Formula	Space group	System	Functional	Result	lab value
Al2ZnNiBa	I4mm	-	HSE	lowest optical phonon at the zone centre (negative if imaginary) 91.19 cm⁻¹	-
ZrMnCsS3	Cmcm	-	r2SCAN+rVV10	formation energy -1.59 eV/atom	-
Sn5SbTe4	I4/mmm	(1 1 0) surface	r2SCAN+rVV10	surface energy 0.38 J/m2	-
Tl6SBr4	P4/mnc	-	r2SCAN+rVV10	energy above hull 0.0 meV/atom; cohesive energy 2.92 eV/atom; density 7.55 g/cm³; formation energy with spin-orbit coupling -0.740 eV/atom	formation enthalpy = -791.3 kJ/mol (298 K, EMF)
NiCoY	Imma	(0 1 1) surface	r²SCAN	surface energy 1.47 J/m2	-
InZnSc2	P4/mmm	-	LDA	density of states within about 0.4 eV of the Fermi level 0.721 states/eV per atom	-
HgGeSb2	I-42d	-	r2SCAN+rVV10	volume 31.0 Å³/atom	-
HfAs2O7 (hafnium pyroarsenate)	C2/c	-	r²SCAN	quadrupole coupling size (As) 75.7 MHz; highest NQR line (As) 38.0 MHz	-